Computed values

Q: What does GGA-PBEsol give for IrPtNiAl3 (space group P4mm)?
A: The minimum optical phonon frequency ω_min at the Γ point (imaginary modes negative) is 74.27 cm⁻¹.

Task: estimate the r2SCAN meta-GGA result for BaBiBS4 (space group P21/m).
Answer: conduction-band effective mass 0.64 m₀

Task: estimate the HSE06 hybrid DFT result for BaSrTa2O7 (space group Immm).
Answer: κL along the highest-κL direction (BTE, HSE06, 300 K) 5.65 W/m-K

Task: estimate the SevenNet-l3i5 (machine-learned potential) result for In on the Zn site (InZn) (site 3 of 3) in ordered Mg0.25Zn0.75Se0.75Te0.25 (space group R3m) (on 1 of 12 sublattice sites).
Answer: ΔE_sub 0.41 eV

Q: What does r2SCAN meta-GGA give for ditantalum silicide (space group I4/mcm)?
A: The density of states at the Fermi level with spin-orbit coupling is 0.37 per eV per atom and the atomisation energy per atom including spin-orbit effects is 7.19 eV per atom.

Task: estimate the r2SCAN meta-GGA result for Li6Ti2O7 (space group C2/c).
Answer: V/N 9.0 Å3/atom

Task: estimate the r2SCAN meta-GGA result for ScPdPtCu (space group I-4m2).
Answer: bare Drude plasma energy 4.98 eV, lowest principal unscreened plasma frequency 4.51 eV, lowest volume plasmon energy Ep 10.78 eV, Q_LSP (−ε′/ε″) at 633 nm 0.04, solar absorptivity of the opaque material 43 % and visible transmittance T_vis at a film thickness of 10 nm 20 %

Task: estimate the r²SCAN+rVV10 result for La6Bi3Sb2Te (space group C2/m).
Answer: Vzz(Sb) -0.90 ×10²¹ V/m², EFG asymmetry parameter η at the Sb site 0.73, magnitude of the Sb quadrupole coupling constant 11.8 MHz, highest nuclear quadrupole resonance frequency of antimony 3.25 MHz, Vzz(Te) 1.62 ×10²¹ V/m² and EFG asymmetry parameter η at the Te site 0.69

Task: estimate the r²SCAN + spin-orbit coupling result for TlNbH2Cl8 (space group P-1).
Answer: valence-band spin splitting 0.00 meV, k-linear spin-splitting coefficient of the valence band 0.00 eV Å, spin splitting of the conduction band 0.00 meV and spin-splitting strength α in the conduction band 0.00 eV Å

Task: estimate the r2SCAN meta-GGA result for Na3Nd2ErS6 (space group C2/m).
Answer: first-neighbor distance r(Er–S) 2.74 Å, first-neighbor distance r(Nd–S) 2.84 Å and first-neighbor distance r(Na–S) 2.91 Å

Task: estimate the HSE06 hybrid DFT result for La on Zr's site next to Ti on Zr's site in monoclinic ZrO2 (space group P21/c).
Answer: (−1/0) defect level above the top of the valence band 0.99 eV, (−1/0) defect level below the bottom of the conduction band 4.22 eV, (−2/−1) defect level above the top of the valence band 4.09 eV and (−2/−1) defect level below the bottom of the conduction band 1.12 eV

Task: estimate the r²SCAN + spin-orbit coupling result for Ag2HgSnTeS3 (space group Cm) (remark: The undoped crystal's own electrons and holes change the coefficient by 10 μV/K or more up to 10¹⁹ per cm³ at 300 K, up to 10²⁰ at 600 K and up to 10²⁰ at 900 K, and the second set's often at heavier doping and lower temperature too. Those values, of which some even have their sign reversed, hang on the gap, and on giving electrons and holes the same relaxation time. r2SCAN usually makes a gap too narrow. HSE06 gives these bands a gap of 0.66 eV).
Answer: S (undoped, third-best conducting axis, 300 K) -234 μV/K, S (undoped, third-best conducting axis, 600 K) -158 μV/K and S (undoped, third-best conducting axis, 900 K) -142 μV/K